First-principles data

Crystal; Space group; Method; Result
RuRh3In4; Cmmm; phonons alone in r2SCAN, at 300 K; "mean free path of electrons at 300 K in r2SCAN, with any correction for spin-orbit coupling 60.9 nm; phonon-limited resistivity at 300 K in r2SCAN, with any correction for spin-orbit coupling 4.42 μΩ cm"
Au3In2Ga; Cmcm; the Boltzmann equation for a metal (on r2SCAN's electron-phonon coupling, with PBEsol's spin-orbit correction); "mean free path of electrons at 300 K in r2SCAN, with any correction for spin-orbit coupling 7.4 nm; phonon-limited resistivity at 300 K in r2SCAN, with any correction for spin-orbit coupling 17.86 μΩ cm; resistivity at 300 K of a square wire 8 nm wide in r2SCAN, with any correction for spin-orbit coupling 31.3 μΩ cm; Drude lifetime of the electrons at 300 K in r2SCAN, with any correction for spin-orbit coupling 6.2 fs; ratio of the highest to the lowest resistivity by direction 1.16; phonon-limited resistivity at 300 K along the best direction 16.30 μΩ cm"
Zr3BeO; Cmcm; phonons alone in r2SCAN, at 300 K; "mean free path of electrons at 300 K in r2SCAN, with any correction for spin-orbit coupling 2.4 nm; phonon-limited resistivity at 300 K 61.15 μΩ cm"
Lu₂C; R-3m; the Boltzmann equation for a metal (on r2SCAN's electron-phonon coupling, with PBEsol's spin-orbit correction); "mean free path of electrons at 300 K in r2SCAN, with any correction for spin-orbit coupling 6.8 nm; phonon-limited resistivity at 300 K in r2SCAN, with any correction for spin-orbit coupling 53.47 μΩ cm; resistivity at 300 K of a square wire 8 nm wide in r2SCAN, with any correction for spin-orbit coupling 59.4 μΩ cm; Drude lifetime of the electrons at 300 K in r2SCAN, with any correction for spin-orbit coupling 23.2 fs; ratio of the highest to the lowest resistivity by direction 10.25; phonon-limited resistivity at 300 K along the best direction 37.39 μΩ cm"